Calculated properties

Crystal & Space group & Method & Remark & Result \\
\hline
NiNb2 & I4/mcm & DFT-PBEsol & - & unit cell volume 182.6 Å³; number of formula units Z 4 \\
PdNi5Co6Fe4 & P1 & DFT-PBEsol & - & cell volume V (Z = 1) 174.5 Å³; volume per atom 10.91 Å³ \\
TaRbF6 & Fm-3m & r²SCAN0 & - & conventional cell volume (Z = 4) 830.4 Å³; volume per atom 25.95 Å³ \\
ordered Mg0.25Hg0.75O & Cmmm & DFT (LDA) & - & unit cell volume (16 atoms) 201.6 Å³ \\
CrAlNaF6 & Imma & r²SCAN+U & - & cell volume V 455.8 Å³; number of formula units Z 4 \\
USbS & P4/nmm & DFT (r2SCAN) & - & cell volume (6 atoms) 148.3 Å³ \\
LaIr2Ge7 & Cmmm & DFT (r2SCAN) & - & cell volume V (80 atoms) 1602 Å³ \\
MoCl4 & Immm & r²SCAN+rVV10 & - & volume of the conventional unit cell (Z = 4) 464.0 Å³ \\
GdRhC6 & P-3m1 & DFT (r2SCAN) & - & unit-cell volume (16 atoms) 197.1 Å³ \\
CSi3 & P2/m & DFT-PBEsol & - & unit cell volume 107.8 Å³; number of atoms in the cell 8 \\
ThOSe & P4/nmm & r²SCAN+D4 & - & conventional cell volume (Z = 2) 114.3 Å³; volume per atom 19.05 Å³ \\
SnCdRbKCl6 & R3 & DFT (r2SCAN) & - & unit cell volume (hexagonal axes, 30 atoms) 899.5 Å³; volume per atom 29.98 Å³ \\
Al2Cu3Ni2 & C2/m & DFT (r2SCAN) & - & unit-cell volume 164.0 Å³; number of formula units Z 2 \\
AlAs & - & DFT (r2SCAN) & - & cell volume V (Z = 4) 183.6 Å³ \\
MgSnVF6 & P-31c & r²SCAN+U & - & unit-cell volume 254.0 Å³; number of formula units Z 2; volume per atom 14.11 Å³ \\
NiAg2GeO4 & Pmm2 & PET-OMat-S (machine-learned potential) & doubtful: it relaxed to a cell whose proportions differ from the given one's by over 8% & volume of the unit cell 95.60 Å³; number of atoms in the cell 8; volume per atom 11.95 Å³ \\
LuAlB4 & Pbam & DFT (r2SCAN) & - & unit-cell volume (24 atoms) 234.2 Å³; volume per atom 9.760 Å³ \\
LaAuSn & P63/mmc & DFT (r2SCAN) & - & volume of the unit cell (Z = 2) 161.5 Å³ \\
Cs3OI & Pm-3m & DFT (LDA) & - & conventional cell volume (Z = 1) 181.1 Å³ \\
Ta3O7F & Cmm2 & DFT-PBEsol & - & conventional cell volume 264.7 Å³; number of atoms in the cell 22; volume per atom 12.03 Å³ \\
4H-Ag & P63/mmc & EAM (force field) & - & unit cell volume 68.64 Å³; number of atoms in the cell 4; volume per atom 17.16 Å³ \\
CdAg2SiSe2S2 & C2 & DFT (r2SCAN) & - & unit-cell volume 381.8 Å³; number of formula units Z 2 \\
ScRe5 & C2/m & MACE-MPA-0 (machine-learned potential) & - & cell volume V (Z = 2) 185.8 Å³; volume per atom 15.48 Å³ \\
In2TlW6Ta9 & Cmcm & DFT (r2SCAN) & - & unit-cell volume (Z = 4) 1356 Å³ \\
Cd3Y & Immm & PET-OMat-S (machine-learned potential) & - & cell volume (8 atoms) 186.2 Å³; volume per atom 23.28 Å³ \\
Sn2SBr2 & R-3m & DFT (LDA) & - & cell volume (hexagonal axes, Z = 3) 413.3 Å³ \\
Sn2P2S6 & P21/c & r²SCAN+rVV10 & - & volume of the conventional unit cell 459.2 Å³; number of formula units Z 2 \\
ZnAg & P4/mmm & DFT-PBE & - & volume of the conventional unit cell 32.22 Å³; number of formula units Z 1; volume per atom 16.11 Å³ \\
Fe2Ba2SiO7 & Cmm2 & r²SCAN+U & - & conventional cell volume 758.4 Å³; number of atoms in the cell 48; volume per atom 15.80 Å³ \\
Cr5S8 & C2/m & DFT (r2SCAN) & - & volume of the conventional unit cell 451.4 Å³; number of atoms in the cell 26 \\
Bi2SbGaTe6 & Pm & rVV10 & - & conventional cell volume (10 atoms) 339.0 Å³; volume per atom 33.90 Å³ \\
chalcocyanite (CuSO4) & - & vdW-DF3-opt2 & - & unit cell volume 274.1 Å³; number of formula units Z 4 \\